PdPt$_{8}$Al$_{2}$ in C2/m, monoclinic by r²SCAN -> bulk resistivity times mean free path along the axis where the product is largest 18.8 ×10⁻¹⁶ Ω m²
ScPdP in Pnma, orthorhombic by r²SCAN -> bulk resistivity times mean free path along the axis where the product is largest 764 ×10⁻¹⁶ Ω m²
Mg$_{8}$Ga$_{2}$Sn in C2/m, monoclinic by r²SCAN -> bulk resistivity times mean free path along the axis where the product is largest 18.3 ×10⁻¹⁶ Ω m²
Ti$_{4}$TaIr in C2/m, monoclinic by r²SCAN -> bulk resistivity times mean free path along the axis where the product is largest 14.3 ×10⁻¹⁶ Ω m²